Computed values

Formula; Symmetry; System; Functional; Remark; Result
ordered CdSe₀.₅S₀.₅; No. 156; vacant Se site (Va_{Se}); r2SCAN+rVV10 with HSE06 band edges; further charges may be stable; "transition level above valence band (+2/0) 0.74 eV; transition level below conduction band (+2/0) 0.99 eV"
BiIrS; P213; holes; r2SCAN+SOC; The undoped crystal's own electrons and holes change the coefficient by 10 μV/K or more up to 10¹⁹ per cm³ at 900 K, and the second set's often at heavier doping and lower temperature too. Those values hang on the gap, and on giving electrons and holes the same relaxation time. r2SCAN usually makes a gap too narrow. HSE06 gives these bands a gap of 1.20 eV; "Seebeck coefficient at 900 K (doping 1e+18 per cm³) 193 μV/K; Seebeck coefficient at 900 K (doping 1e+19 per cm³) 445 μV/K; Seebeck coefficient at 900 K (doping 1e+20 per cm³) 294 μV/K; Seebeck coefficient at 900 K (doping 1e+21 per cm³) 116 μV/K"
Ba1 O8 P2 Zn2; No. 14; antisite Zn on the Ba sublattice (Zn_{Ba}); r2SCAN with HSE06 band edges; -; "zero phonon line (hole capture at charge -2) 4.58 eV; relaxation energy (hole capture at charge -2) 1.86 eV; emission peak if radiative (hole capture at charge -2) 2.72 eV; emission width at 300 K (hole capture at charge -2) 0.80 eV"
Au6 Sr2 Zn3; No. 167; neutral O in an interstitial position (Oᵢ), 44 atoms/cell; vdW-DF2; -; density of states within about 0.4 eV of the Fermi level 0.324 states/eV per atom
Au2 Ba3 Rh1; No. 62; -; DFT-r2SCAN; -; "mean Bader basin volume (Ba) 30.4 Å³; mean Bader basin volume (Rh) 27.2 Å³; mean Bader basin volume (Au) 38.1 Å³"
C₂₆H₃₀N₂NiO₄P₂S₄; No. 2; -; r2SCAN+rVV10; -; nearest neighbours (N–Ni) 2.09 Å
Y6C3Se2S; C2/m; at 4.5 GPa; DFT-PBEsol; -; lowest optical phonon at the zone centre (negative if imaginary) 130.3 cm⁻¹
O in place of N at the interface of In0.25Ga0.75N on GaN(0001); -; 2.85×10¹⁴ per cm²; DFT-HSE06; -; "segregation energy (from the interior of GaN) -0.47 eV; segregation energy (from the interior of In0.25Ga0.75N) 0.03 eV; partition energy (inside In0.25Ga0.75N less inside GaN) -0.50 eV"
Ba2HfO4; I4/mmm; -; DFT-r2SCAN; -; "field gradient Vzz (Ba) -6.61 ×10²¹ V/m²; field gradient's asymmetry (Ba) 0.00; quadrupole coupling size (Ba) 37.7 MHz; highest NQR line (Ba) 18.9 MHz; field gradient Vzz (Hf) -3.72 ×10²¹ V/m²; field gradient's asymmetry (Hf) 0.00"
Fe1 Nb2 Si2; No. 71; -; DFT-r2SCAN; -; "field gradient Vzz (Nb) 4.42 ×10²¹ V/m²; field gradient's asymmetry (Nb) 0.66; quadrupole coupling size (Nb) 34.2 MHz; highest NQR line (Nb) 5.50 MHz; field gradient Vzz (Fe) -5.56 ×10²¹ V/m²; field gradient's asymmetry (Fe) 0.11"
Ca8 Ga2 Pd1; No. 12; -; DFT-r2SCAN; -; "plasma frequency 2.04 eV; rms Fermi velocity 2.58 ×10⁵ m/s; resistivity times mean free path 33.3 ×10⁻¹⁶ Ω m²; lowest plasma frequency 1.80 eV; highest plasma frequency 2.21 eV; resistivity times mean free path along best axis 28.8 ×10⁻¹⁶ Ω m²"
As1 Bi1 Ni1 O5; No. 2; -; r2SCAN+U+rVV10; -; bulk modulus 82 GPa
YThN2; P4/mmm; -; DFT-r2SCAN; -; formation energy -1.82 eV/atom
ordered Ba₀.₆Sr₀.₂Ca₀.₂O; No. 8; -; DFT-HSE06; doubtful; hole mass (harmonic mean over directions) 0.952 m_e
Ru2 V1 Zr1; No. 123; -; r2SCAN+SOC; -; volume 15.3 Å³/atom
Ga2 S2 Te2 Zn1; No. 5; -; r2SCAN+rVV10; -; "gap slope with pressure 4.3 meV/GPa; calculated gap slope with log volume -0.19 eV; calculated least direct gap slope with log volume -1.35 eV; hydrostatic bulk modulus 44.3 GPa"
ZrTi2NiPd3As4; Pm; -; DFT-r2SCAN; -; "field gradient Vzz (Zr) -3.66 ×10²¹ V/m²; field gradient's asymmetry (Zr) 0.02; quadrupole coupling size (Zr) 15.6 MHz; highest NQR line (Zr) 4.67 MHz; field gradient Vzz (Ni) 3.76 ×10²¹ V/m²; field gradient's asymmetry (Ni) 0.18"
C₁₆H₁₀S₂; No. 2; -; r2SCAN+rVV10; -; formation energy 0.20 eV/atom
mawbyite (PbFe₂(AsO₄)₂(OH)₂); -; -; r2SCAN+U; -; "elastic constant (C44) 48.8 GPa; elastic constant (C55) 50.0 GPa; elastic constant (C66) 48.6 GPa; elastic constant (C15) 20.4 GPa; elastic constant (C25) 3.0 GPa; elastic constant (C35) -4.4 GPa"
Mo1 N2 Zn1; No. 194; p-type conduction; r2SCAN+SOC; The undoped crystal's own electrons and holes change the coefficient by 10 μV/K or more up to 10¹⁹ per cm³ at 600 K and up to 10¹⁹ at 900 K, and the second set's often at heavier doping and lower temperature too. Those values, of which some even have their sign reversed, hang on the gap, and on giving electrons and holes the same relaxation time. r2SCAN usually makes a gap too narrow. HSE06 gives these bands a gap of 0.98 eV; "Seebeck coefficient at 600 K (doping 1e+18 per cm³) 105 μV/K; Seebeck coefficient at 600 K (doping 1e+19 per cm³) 340 μV/K; Seebeck coefficient at 600 K (doping 1e+20 per cm³) 173 μV/K; Seebeck coefficient at 600 K (doping 1e+21 per cm³) 48 μV/K"
C1 Ga2 Re2 Y1; No. 123; -; HISS; -; "density of states within about 0.2 eV of the Fermi level 0.333 states/eV per atom; elastic constant C11 489.6 GPa; elastic constant C12 98.82 GPa; elastic constant C13 99.32 GPa; elastic constant C33 298.4 GPa; elastic constant C44 85.74 GPa"
Ba1 Ca1 Ge1 S4; No. 11; -; r2SCAN+rVV10 shifted to the HSE06 gap; -; "refractive index at 589 nm (along b) 2.28; refractive index at 589 nm (at 29° from a) 2.30; refractive index at 589 nm (at 11° from c) 2.33"
L12 TiPd₃; -; under uniaxial strain of -1.5% in the [111] direction; CHGNet 0.3.0 (machine-learned potential); without LO-TO splitting; highest zone-center phonon 155 cm-1
Au1 Ba1 La1 Te3; No. 63; -; r2SCAN+rVV10 shifted to the HSE06 gap; -; "refractive index at long wavelengths 2.93; electronic permittivity 8.59; refractive index at 589 nm 3.52; birefringence at long wavelengths 0.049; birefringence at 589 nm 0.150; onset of direct absorption at 1 per μm 1.96 eV"